When Au2ZnSn (P21/m) is calculated with r2SCAN, the CIELAB lightness is 91, the a* coordinate in CIELAB color space is 0.00, the colour coordinate b* is 4 and the C* is 4.
When Mo1 Sc1 (Imma, no. 74) is calculated with r2SCAN, the CIELAB lightness is 77, the a* coordinate in CIELAB color space is 1, the colour coordinate b* is -3 and the C* is 3.